## rhombohedral SiBiTe$_3$ (R$\bar{3}$, No. 148)
PET-OMat-S+D3(BJ) (machine-learned potential) results
volume of the unit cell (hexagonal axes): 951.2 Å³
number of atoms in the cell: 30

## Lu2Ni2Al (Immm)
r2SCAN results
volume of the unit cell: 174.8 Å³
number of atoms in the cell: 10

## tetragonal TiGe$_2$O$_6$ (P4$_2$/mnm, No. 136)
r2SCAN results
volume of the unit cell (Z = 2): 174.6 Å³

## nitratine (NaNO$_3$) (R$\bar{3}$c, No. 167)
LDA results
volume of the unit cell (hexagonal axes): 338.8 Å³
number of formula units Z: 6

## rhombohedral Pt$_3$Cu$_2$ (R$\bar{3}$m, No. 166)
HISS results
volume of the unit cell (hexagonal axes, Z = 3): 209.3 Å³

## trigonal Li$_2$F (P$\bar{3}$m1, No. 164)
PBE results
volume of the unit cell: 36.80 Å³
number of formula units Z: 1

## anatase TiO$_2$ (I4$_1$/amd, No. 141)
CHGNet 0.3.0 (machine-learned potential) results
volume of the unit cell: 140.6 Å³
number of formula units Z: 4

## InAlSb2 (P3m1)
PET-MAD-S 1.6 (machine-learned potential) results
volume of the unit cell: 128.5 Å³
number of formula units Z: 1

## rhombohedral Al$_4$Te$_3$ (R$\bar{3}$m, No. 166)
PBE+D3(BJ) results
volume of the unit cell (hexagonal axes): 494.2 Å³
number of formula units Z: 3
volume per atom: 23.53 Å³

## tetragonal MgScTa (I4mm, No. 107)
r2SCAN results
volume of the unit cell (6 atoms): 125.3 Å³
volume per atom: 20.88 Å³

## hexagonal Hf$_2$BBi (P6$_3$/mmc, No. 194)
PBEsol results
volume of the unit cell: 150.1 Å³
number of formula units Z: 2

## monoclinic Ge$_2$H$_4$O$_2$SSe (Pc, No. 7)
HSE06+D3 results
volume of the unit cell (Z = 2): 298.3 Å³
volume per atom: 14.91 Å³

## trigonal Zn$_2$SeTe (P3m1, No. 156)
LAK results
volume of the unit cell: 107.6 Å³
number of atoms in the cell: 4

## cubic Fr$_2$KGaCl$_6$ (Fm$\bar{3}$m, No. 225)
r2SCAN results
volume of the unit cell (40 atoms): 1246 Å³

## NaLaHf2O6 (I-42m)
MACE-MPA-0+D3(BJ) (machine-learned potential) results
volume of the unit cell: 264.9 Å³
number of atoms in the cell: 20

## Hf10AuC8S3 (C2/m)
r2SCAN results
volume of the unit cell: 1281 Å³
number of formula units Z: 4

## cubic SiN$_2$ (Pa$\bar{3}$, No. 205)
LDA results
volume of the unit cell: 86.34 Å³
number of formula units Z: 4
volume per atom: 7.195 Å³

## hexagonal Li$_3$P (P6$_3$/mmc, No. 194)
LAK results
volume of the unit cell: 116.5 Å³
number of atoms in the cell: 8

## tetragonal Ti$_2$Pt$_3$AuAl$_{14}$ (P4mm, No. 99)
r2SCAN results
volume of the unit cell (20 atoms): 333.4 Å³

## KRuSn2O6 (P4/mmm)
CHGNet 0.3.0 (machine-learned potential) results
volume of the unit cell: 132.9 Å³
number of formula units Z: 1

## ScRhPt2 (P4/mmm)
r2SCAN results
volume of the unit cell: 61.55 Å³
number of atoms in the cell: 4

## orthorhombic FeAl (Cmcm, No. 63)
r2SCAN+rVV10 results
volume of the unit cell (Z = 4): 103.3 Å³

## orthorhombic Pd$_2$PbGe (Pmn2$_1$, No. 31)
PET-OMAD-S (machine-learned potential) results
volume of the unit cell (8 atoms): 145.9 Å³

## rhombohedral KVCl$_6$ (R$\bar{3}$, No. 148)
PET-OMAD-S (machine-learned potential) results
volume of the unit cell (hexagonal axes, Z = 3): 582.2 Å³
volume per atom: 24.26 Å³